| Formula | Symmetry | Method | Result |
|---|---|---|---|
| TiNb3Mn4 | P4/mmm | r2SCAN | 3d-projected electron count per Ti site in the occupied bands 2.9; normalized first moment of the occupied Ti 3d projected density of states about EF -1.60 eV; 4d-projected electron count per Nb site in the occupied bands 4.3; normalized first moment of the occupied Nb 4d projected density of states about EF -2.53 eV; 3d-projected electron count per Mn site in the occupied bands 6.0; normalized first moment of the occupied Mn 3d projected density of states about EF -1.51 eV |
| brannerite-type CuV2O6 | C2/m | r2SCAN | 3d-projected electron count per Cu site in the occupied bands 9.1; Cu 3d-band center vs. VBM (occupied states) -2.00 eV; 3d-projected electron count per V site in the occupied bands 2.9; V 3d-band center vs. VBM (occupied states) -3.83 eV; 2p-projected electron count per O site in the occupied bands 4.8; O 2p-band center vs. VBM (occupied states) -3.05 eV |